Nb2Pd3Ag [P4mm]
functional: rMS-RPBEl
unit cell volume (Z = 1): 96.82 Å³
volume per atom: 16.14 Å³

Mg3La [I4/mmm]
functional: DFT-r2SCAN
unit cell volume: 436.4 Å³
number of atoms in the cell: 16